Computed values

- In3GaTeSeS2 (Cm): rVV10 volume of the unit cell 476.4 Å³, number of atoms in the cell 16
- Sb4SeS5 (Cm): PBE+D3(BJ) volume of the unit cell 481.2 Å³, number of formula units Z 2, volume per atom 24.06 Å³
- Li2MgSi (P-43m): r²SCAN volume of the unit cell (Z = 4) 255.2 Å³
- TiSSe (P3m1): PBE+D3(BJ) volume of the unit cell 57.96 Å³, number of formula units Z 1, volume per atom 19.32 Å³
- intermetallic MoAu2 (Cmcm): N12 volume of the unit cell 198.7 Å³, number of formula units Z 4
- intermetallic Ni3Sn (Fm-3m): LDA volume of the unit cell 194.5 Å³, number of formula units Z 4
- In2TaNbO8 (P2): r²SCAN volume of the unit cell (12 atoms) 145.7 Å³, volume per atom 12.14 Å³
- β-YSF: r²SCAN volume of the unit cell 237.1 Å³, number of formula units Z 4
- Ga2AlSb3 (P63mc): HSE06 volume of the unit cell (12 atoms) 348.8 Å³, volume per atom 29.07 Å³
- cesium scandium aluminum telluride (Cs2ScAlTe4) (C2): r²SCAN volume of the unit cell (Z = 2) 701.4 Å³, volume per atom 43.84 Å³
- intermetallic Ag4Cu (P4/mmm): GGA-PBEsol volume of the unit cell 156.0 Å³, number of formula units Z 2, volume per atom 15.60 Å³
- magnesium zinc niobium oxide (Mg15ZnNb32O96) (C2): r²SCAN volume of the unit cell 3269 Å³, number of formula units Z 2
- intermetallic CsLaHg2Cd2 (P-6m2): r²SCAN volume of the unit cell 203.7 Å³, number of formula units Z 1
- intermetallic CaLa2CoBi (Imma): GGA-PBEsol volume of the unit cell 565.5 Å³, number of atoms in the cell 20
- intermetallic ZrIr2Zn (P4/mmm): LDA volume of the unit cell (4 atoms) 59.26 Å³, volume per atom 14.82 Å³
- AuBF5 (P4/n): rVV10 volume of the unit cell 186.3 Å³, number of formula units Z 2, volume per atom 13.31 Å³
- cobalt vanadium antimonide (Co2VSb) (Fm-3m): r²SCAN volume of the unit cell 214.6 Å³, number of atoms in the cell 16
- Pd2Ta2GeSi (Pmc21): r²SCAN volume of the unit cell 184.0 Å³, number of formula units Z 2
- LaAu3Ge (Cm): BEEF-vdW (remark: doubtful: it relaxed to a cell whose proportions differ from the given one's by over 8%) volume of the unit cell 224.1 Å³, number of atoms in the cell 10
- 6R-TaS2 (R3m): PBE+D3(BJ) volume of the unit cell (hexagonal axes, Z = 6) 331.8 Å³
- C14H12Cl6Si2 (P-1): r2SCAN+rVV10 volume of the unit cell 441.7 Å³, number of atoms in the cell 34
- Mg4Si2O7F2 (Imm2): r2SCAN+rVV10 volume of the unit cell (30 atoms) 458.1 Å³
- magnesium aluminum silicide (MgAl2Si2) (P-3m1): GGA-PBEsol volume of the unit cell (Z = 1) 94.13 Å³
- intermetallic TiRhCuSn (F-43m): LAK volume of the unit cell (Z = 4) 255.7 Å³
- Sc2PdAg (P4/mmm): vdW-DF-cx volume of the unit cell (Z = 1) 73.79 Å³
- cesium rubidium gold antimonide (Cs3Rb2AuSb2) (R-3m): SevenNet-0+D3(BJ) (machine-learned potential) volume of the unit cell (hexagonal axes) 1009 Å³, number of atoms in the cell 24
- Ti2Br5F (Amm2): r2SCAN+D3(BJ) volume of the unit cell 435.2 Å³, number of atoms in the cell 16
- As (P42/mnm): PBEsol+D3 volume of the unit cell 78.58 Å³, number of atoms in the cell 4
- calcium strontium fluoride (CaSrF2) (R-3m): r²SCAN volume of the unit cell (hexagonal axes) 267.9 Å³, number of atoms in the cell 12
- beta-Ge3N4 (P63/m): GGA-PBE volume of the unit cell (14 atoms) 178.2 Å³, volume per atom 12.73 Å³
- strontium copper platinum germanide (SrCuPtGe2) (I-4m2): PET-OMAD-S (machine-learned potential) volume of the unit cell (10 atoms) 188.1 Å³, volume per atom 18.81 Å³
- ScTa2CoOs4B2 (P4/mbm): r²SCAN volume of the unit cell (Z = 2) 261.0 Å³, volume per atom 13.05 Å³